Computed values

rVV10 run on HfSe2Cl2 [P-1] finished: wavenumber of the lowest-lying optical phonon at the Brillouin zone centre (negative if imaginary) = 64.59 cm^-1
r2SCAN+rVV10 run on lithium neptunium chloride (LiNpCl5) [C2/c] finished: convex hull distance ΔE_hull = 47 meV per atom, atomisation energy per atom = 4.00 eV/atom, ρ = 3.46 g/cm^3, spin-orbit-corrected formation energy per atom = -2.123 eV/atom
r2SCAN run on GaAlPSb [P-4m2] finished: polycrystalline shear wave velocity = 3.152 km/s, θ_D from the mean sound velocity = 358.6 K
r2SCAN+D4 run on C6H3Cl2NO2 [P2_1/m], pressure: 6 GPa finished: theoretical band gap = 1.87 eV
HSE06 + SOC run on MgSnAsP [I2_12_12_1] finished: Seebeck coefficient at zero doping and 900 K with 1/τ(E) ∝ DOS(E) = -939 μV K⁻¹
r2SCAN run on GaRuSbO6 [P4_2nm], 99Ru Mössbauer spectrum finished: Ru isomer shift relative to Ru metal = -0.24 mm/s, quadrupole coupling eQV_zz at the Ru site = 1.42 mm/s, principal EFG component V_zz at the Ru site = 18.3 ×10²¹ V/m², EFG asymmetry (Ru) = 0.14
r2SCAN run on Mn6NiRh [P4/mmm] finished: resistivity–mean free path product along the worst axis = 18.0 ×10⁻¹⁶ Ω m², transport spin polarisation = -42 %
r2SCAN+U run on monoclinic La2NiMnO6 (100) surface finished: specific surface energy = 1.47 J/m²
r2SCAN run on Rb-Pt-Pb compound RbPtPb2 [Cmcm] finished: D(E_F) with spin-orbit interaction = 0.38 per eV per atom
r2SCAN+rVV10 run on AgC3O2N4H3 [P-1] finished: convex hull distance ΔE_hull = 324 meV per atom, atomisation energy per atom = 4.64 eV/atom, ρ = 2.95 g/cm^3
HSE06 run on NbW2Pt2Al4 [C222] (remark: doubtful: the average over energy may be far from the value at the Fermi level itself, and can even change the other way) finished: density of electronic states g(E) within roughly 0.2 eV on either side of the Fermi level = 0.439 states/eV per atom
r2SCAN run on largely disordered Be3Nb on top of a-ZrO2 (remark: a learned potential made the glass) finished: work function of the metal surface exposed by separating the interface = 4.021 eV, work per unit area to separate the interface without relaxation = 3.488 J/m²
r2SCAN+rVV10 shifted to the HSE06 gap run on lanthanum gold sulfide (LaAuS2) [Pc] finished: n(0) = 2.43, electronic dielectric constant = 5.89, refractive index at a wavelength of 589 nm = 2.58, static electronic birefringence = 0.213, birefringence at 589 nm = 0.251, Abbe no. = 11
r2SCAN+U run on CdCo(AsO4)(OH) [Pnma] finished: rms displacement u_rms of Cd along [100] at T = 298 K = 0.119 Å, √⟨u_b²⟩ of Cd at 298 K = 0.178 Å, u_rms,∥c(Cd, 298 K) = 0.077 Å, rms displacement u_rms of Co along [100] at T = 298 K = 0.084 Å, √⟨u_b²⟩ of Co at 298 K = 0.075 Å, u_rms,∥c(Co, 298 K) = 0.084 Å
r2SCAN run on La-Cu-Au compound La3CuAu2 [Cmmm] finished: average Bader volume per La atom = 23.2 Å3, average Bader volume per Cu atom = 25.1 Å3, average Bader volume per Au atom = 30.9 Å3
r2SCAN+rVV10 run on Sr6TeSe5 [C2/m], at T = 300 K finished: frequency at which the normalised accumulated lattice thermal conductivity reaches 50% = 57 cm^-1, frequency at which the normalised accumulated lattice thermal conductivity reaches 90% = 108 cm^-1